When yttrium manganese cobalt silicide (YMnCoSi2) in I-4m2 is calculated with r2SCAN + spin-orbit coupling, the μ₀M_spin is 0.53 T.

We ran r2SCAN+U on TlMo(AsO4)2 in P-1 and found that its site-resolved magnetic moment (Mo) is 0.55 μ_B.

We ran r2SCAN+rVV10 on baylissite (K2Mg(CO3)2·4H2O) and found that its E_hull is 0.0 meV atom⁻¹, its crystal binding energy relative to isolated atoms is 4.46 eV atom⁻¹ and its mass density is 2.14 g/cm3. In the lab, it shows a density of 2.01 g/cm³ (baylissite).

We ran r2SCAN with HSE06 band edges on V_O in barium aluminum oxide (Ba2Al2O5) in Imma (direct coordinates 0.25 0.25 0.25, Wyckoff symbol 4c) (remark: further charges may be stable; The perfect crystal gains by a distortion that a defect or a carrier set off in another calculation, so it is probably unstable at 0 K, and these numbers are for the undistorted form; From another starting structure this defect rearranged the whole cell, so a lower form exists, its energies are upper limits, and its levels may be wrong) and found that its zero-phonon line energy E_ZPL for capture of an electron by the defect with charge +2 is 2.27 eV, its lattice reorganization energy λ (e⁻ capture, initial q = +2) is 1.51 eV, its average vibrational quantum for electron capture by a centre of charge +2 is 43 meV, its S (Huang–Rhys, lower bound) for e⁻ capture at q = +2 is 35.5, its classical barrier for nonradiative electron capture in the +2 charge state is 0.10 eV and its peak emission energy Eem for electron capture at charge +2 (if radiative) is 0.76 eV.

We ran r2SCAN with the coupling to phonons on Li3ZnAl2 intermetallic in P21/m and found that its Sommerfeld coefficient γ (r2SCAN, SOC-corrected where applicable) is 2.67 mJ/(mol K²).

We ran r2SCAN shifted to the HSE06 gap on disodium trisilicate (Na2Si3O7) in C2/c and found that its energy at which direct absorption first reaches 1 per micrometre is 7.35 eV, its computed absorption onset energy minus bandgap is 0.53 eV, its energy at which direct absorption first reaches 10 per micrometre is 8.44 eV, its direct optical absorption coefficient α at λ = 589 nm is 0.00 per μm and its ideal solar cell efficiency for a 0.5 μm thick absorber with direct absorption only is 0.0 %.

We ran r2SCAN+rVV10 on ordered KBiSe0.5S1.5 in P1 and found that its minimum Bi–S interatomic distance is 2.55 angstrom, its minimum Bi–Se interatomic distance is 2.72 angstrom and its minimum K–S interatomic distance is 3.11 angstrom.

We ran r2SCAN+D3(BJ)-ATM on C10H8I2N2Pt in C2/c and found that its harmonic mean of the directional hole effective masses is 3.172 m_e.

We ran r2SCAN + spin-orbit coupling on positive charge carriers (holes) in ordered Mg0.5Hg0.5S in P3m1 (remark: The undoped crystal's own electrons and holes change the coefficient by 10 μV/K or more up to 10¹⁸ per cm³ at 900 K, and the second set's often at heavier doping and lower temperature too. Those values hang on the gap, and on giving electrons and holes the same relaxation time. r2SCAN usually makes a gap too narrow. HSE06 gives these bands a gap of 1.72 eV) and found that its Seebeck coefficient at 600 K and a carrier concentration of 1e+18 cm⁻³ is 681 uV/K, its Seebeck coefficient at 600 K and a carrier concentration of 1e+19 cm⁻³ is 483 uV/K, its Seebeck coefficient at 600 K and a carrier concentration of 1e+20 cm⁻³ is 288 uV/K and its Seebeck coefficient at 600 K and a carrier concentration of 1e+21 cm⁻³ is 107 uV/K.

When BaTi2F10 in C2/c is calculated with r²SCAN, the static k value is 10.5.

When Pd2Ag5Au2 intermetallic in P-1 is calculated with r²SCAN, the average imaginary part of the interband relative permittivity (800–2500 nm) is 18.

We ran r²SCAN on BaFeAgP in P4/nmm and found that its occupation n_5p per Ba atom is 6.0, its occupied Ba 5p band centre relative to EF is -14.24 eV, its occupation n_3d per Fe atom is 6.8, its occupied Fe 3d band centre relative to EF is -2.90 eV, its occupation n_4d per Ag atom is 9.9 and its occupied Ag 4d band centre relative to EF is -4.86 eV.